First-principles data

At the PET-OMat-S (machine-learned potential) level, FePd₂Pt in Fm-3m, no. 225 shows a volume of the unit cell (Z = 4) of 240.2 Å³.
At the PET-MAD-S 1.6 (machine-learned potential) level, AuPdSn₈ in C222, no. 21 shows a cell volume V (20 atoms) of 497.6 Å³.
At the PET-OMAD-S (machine-learned potential) level, In₃Pd₄ in R-3, no. 148 shows a unit cell volume (hexagonal axes, Z = 6) of 705.3 Å³.
At the r2SCAN+rVV10 level, CuHgRbSe₂ in P2/c, no. 13 shows a unit-cell volume of 273.0 Å³ and a number of atoms in the cell of 10.
According to r2SCAN, FeNbPt₃ in C2/c, no. 15 has a unit cell volume of 303.2 Å³ and a number of formula units Z of 4.
At the PBE0-1/3 level, AsCdGeSb in Cc, no. 9 shows a unit-cell volume of 444.7 Å³ and a number of formula units Z of 4.
According to r2SCAN+rVV10, BiBr₆NaPb in P-31c, no. 163 has a unit cell volume of 607.9 Å³, a number of atoms in the cell of 18 and a volume per atom of 33.77 Å³.
According to mBEEF, CsI₆Ta in C2/m, no. 12 has a cell volume (16 atoms) of 830.5 Å³.
At the r2SCAN level, BrFOSn₂ in Cmme, no. 67 shows a cell volume of 409.7 Å³ and a number of formula units Z of 4.
At the PBE+U level, Fe₂Li₃O₈Si₂ in Pc, no. 7 shows a unit cell volume (30 atoms) of 356.4 Å³.
According to r2SCAN, CsLuTeSe in R3m has a cell volume (hexagonal axes) of 416.0 Å³ and a number of formula units Z of 3.
According to r2SCAN, L12-ordered Au₃Cu has a unit cell volume of 64.55 Å³ and a number of atoms in the cell of 4.